Simulation summary

Compound, Space group, Theory, Unit cell volume [Å³], Number of formula units Z
Ba(IO3)2, Fdd2, r²SCAN+rVV10, 1333, 8